DFT results

Task: estimate the DFT-HSE06 result for Ca$_{2}$BiO$_{4}$ (space group Pbam).
Answer: calculated band gap 0.00 eV

Q: What does DFT-HSE06 give for YAg6F12 (space group R-3)?
A: The calculated band gap is 0.29 eV.

Q: What does DFT-HSE06 give for C$_{5}$H$_{12}$ClNO$_{2}$ (space group P2$_{1}$)?
A: The calculated band gap is 6.65 eV.

Task: estimate the DFT-HSE06 result for Rb$_{2}$NaMoCl$_{6}$ (space group Fm-3m).
Answer: calculated band gap 3.55 eV

Q: What does DFT-HSE06 give for YInTe2 (space group R-3m)?
A: The calculated band gap is 0.41 eV.

Q: What does DFT-r2SCAN give for Ag$_{2}$F$_{3}$ (space group R-3c)?
A: The calculated band gap is 0.00 eV.

Task: estimate the DFT-HSE06 result for ordered MgS$_{0.6}$Se$_{0.4}$ (space group I-4m2).
Answer: calculated band gap 3.89 eV

Q: What does DFT-HSE06 give for NiZrO$_{3}$ (space group R-3) (+1.5% equibiaxial strain in (10-10), other strain components zero) (remark: doubtful: the k-points may have missed a band edge, or a crossing of bands)?
A: The calculated band gap is 4.77 eV.